We ran PET-OMAD-S+D3(BJ) (machine-learned potential) on YInN₂ [R-3m, no. 166] and found that its volume of the conventional unit cell (hexagonal axes) is 156.5 Å³ and its number of formula units Z is 3.

When YTa₃N₆ [Ia-3, no. 206] is calculated with r²SCAN, the unit cell volume (80 atoms) is 995.2 Å³ and the volume per atom is 12.44 Å³.

We ran HSEsol on TlTiWO5F [Ima2] and found that its unit cell volume (Z = 4) is 532.1 Å³.

We ran rev-vdW-DF2 on ordered MoTe₁.₇₅S₀.₂₅ [Cm, no. 8] and found that its cell volume is 587.8 Å³, its number of atoms in the cell is 24 and its volume per atom is 24.49 Å³.

We ran r²SCAN on Ba₄BeO₅ [P2₁, no. 4] and found that its volume of the unit cell is 378.0 Å³, its number of atoms in the cell is 20 and its volume per atom is 18.90 Å³.

When kyawthuite (BiSbO4) [C2/c] is calculated with r2SCAN+rVV10, the unit cell volume (24 atoms) is 309.4 Å³.

When pentaniobium trisilicide [I4/mcm, no. 140] is calculated with r2SCAN+rVV10, the unit cell volume is 512.3 Å³ and the number of atoms in the cell is 32.

We ran MACE-MPA-0 (machine-learned potential) on CaZnO₂ [Pnma, no. 62] and found that its unit-cell volume is 198.8 Å³ and its number of formula units Z is 4.

We ran MACE-MPA-0 (machine-learned potential) on MgCuHfO₄ [Imma, no. 74] and found that its conventional cell volume is 329.1 Å³ and its number of formula units Z is 4.

We ran HSE06 on LiCo₂IO₆ [R3, no. 146] and found that its volume of the unit cell (hexagonal axes, 30 atoms) is 292.3 Å³.

When Sc₆HfZr [Pmm2, no. 25] is calculated with PBEsol, the conventional cell volume is 183.6 Å³ and the number of formula units Z is 1.

We ran mBEEF on TiRu2MoN4 [P-3m1] and found that its volume of the conventional unit cell (Z = 1) is 78.98 Å³.

When PdBi₂ [Pa-3, no. 205] is calculated with PBEsol, the unit cell volume is 302.3 Å³ and the number of atoms in the cell is 12.

When Ba₂SnTiO₆ [Fm-3m, no. 225] is calculated with PBEsol, the unit-cell volume is 530.4 Å³, the number of formula units Z is 4 and the volume per atom is 13.26 Å³.

We ran LDA on Mo2S3Te [Imm2] and found that its volume of the conventional unit cell is 460.0 Å³ and its number of formula units Z is 4.

When ruthenium sesquisilicide [P-3m1, no. 164] is calculated with PET-OMat-S (machine-learned potential), the unit-cell volume is 71.11 Å³ and the number of formula units Z is 1.

When Mn₂FeIr [P4/mmm, no. 123] is calculated with r²SCAN, the unit cell volume (4 atoms) is 53.00 Å³.

We ran PET-MAD-S 1.6 (machine-learned potential) on ordered Sn₀.₅Ge₀.₅O₂ [P2/c, no. 13] and found that its unit cell volume is 125.3 Å³ and its number of atoms in the cell is 12.

We ran PBEsol on CaZn3O4 [Cm] and found that its conventional cell volume (Z = 2) is 208.8 Å³.

When moschelite (mercurous iodide) is calculated with rev-vdW-DF2, the cell volume is 287.8 Å³ and the number of atoms in the cell is 8.

We ran r2SCAN+rVV10 on Cs₃Al₁₂O₄N₁₀ [P-42m, no. 111] and found that its unit cell volume (Z = 1) is 482.3 Å³ and its volume per atom is 16.63 Å³.

We ran rVV10 on Ba₄Ru₃O₁₀ [Cmce, no. 64] and found that its unit cell volume (Z = 4) is 1032 Å³.

We ran r²SCAN on MgBePtO4 [Pnma] and found that its conventional cell volume (28 atoms) is 278.0 Å³ and its volume per atom is 9.930 Å³.

We ran PET-OMAD-S (machine-learned potential) on MgAg₂Cu [I4/mmm, no. 139] and found that its unit cell volume (8 atoms) is 124.7 Å³.